Simulation summary

## A15 SnMo₃
r2SCAN meta-GGA results
unit cell volume: 132.3 Å³
number of atoms in the cell: 8

## Ti2CoAl (space group I4/mmm)
r2SCAN meta-GGA results
unit-cell volume: 233.0 Å³
number of formula units Z: 4
volume per atom: 14.56 Å³

## ScZnAsO (space group R-3m)
BLYP results
volume of the unit cell (hexagonal axes, Z = 6): 398.9 Å³

## PuNaRb₂O₄ (space group P2/m, #10)
r2SCAN meta-GGA results
unit cell volume (8 atoms): 136.3 Å³
volume per atom: 17.04 Å³

## KNaTiO3 (space group C2/c)
AM05 results
conventional cell volume: 348.4 Å³
number of atoms in the cell: 24

## zirconium(IV) chloride (ZrCl₄) (space group P2/c, #13)
PET-OMat-S+D3(BJ) (machine-learned potential) results
unit cell volume: 276.5 Å³
number of atoms in the cell: 10

## CsGdHgSe3 (space group Cmcm)
HSE06+D3 results
cell volume V (24 atoms): 717.1 Å³
volume per atom: 29.88 Å³

## V₂Na₂Br₅Cl (space group Amm2, #38)
HISS results
remark: not the ground state
conventional cell volume: 609.8 Å³
number of formula units Z: 2

## Al₂Pt₂Ce (space group P4/nmm, #129)
DFT (PBEsol) results
conventional cell volume: 183.4 Å³
number of atoms in the cell: 10
volume per atom: 18.34 Å³

## CrAgP₂O₇ (space group P2₁/c, #14)
r2SCAN+U results
unit cell volume (44 atoms): 513.5 Å³

## L12 Pd3Sn (space group Pm-3m)
GAM results
volume of the unit cell (4 atoms): 67.38 Å³
volume per atom: 16.85 Å³

## Cd₄P₂I₃ (space group Pbca, #61)
r2SCAN meta-GGA results
unit-cell volume (Z = 8): 2118 Å³

## MoTiSe3Te (space group P21/m)
rev-vdW-DF2 results
unit-cell volume: 267.0 Å³
number of atoms in the cell: 12

## CrRb₃O₄ (space group I4̄2m, #121)
DFT (PBEsol) results
unit cell volume: 326.8 Å³
number of formula units Z: 2

## RhTi₃ (space group Cmcm, #63)
HSE06 hybrid DFT results
volume of the conventional unit cell (Z = 4): 249.1 Å³
volume per atom: 15.57 Å³

## Hf₆C₅ (space group C2/m, #12)
DFT (PBEsol) results
unit cell volume: 295.5 Å³
number of atoms in the cell: 22